Calculated properties

crystal & space group & system & method & result \\
\hline
Ru$_{2}$Cu & R32, no. 155 & in the unit cell of Ru$_{2}$Pt & r2SCAN & average DOS within approximately ±0.2 eV of the Fermi level 1.383 states/eV per atom; Drude ħω_p (rms average over x, y and z) 2.857 eV; ab-plane unscreened plasma frequency 2.955 eV; intraband plasma frequency ω$_{p}$ (E ∥ c) 2.650 eV; ⟨ρλ⟩ (orientational average) 11.04 10⁻¹⁶ Ω m²; in-plane ρ$_{0}$ × λ (⊥ c) 11.52 10⁻¹⁶ Ω m² \\
Cu2MgTiS4 & I-42m & Cu vacancy, in the growth that favours it most & r2SCAN with HSE06 band edges & formation energy (E$_{F}$ = E$_{g}$/2) 0.53 eV \\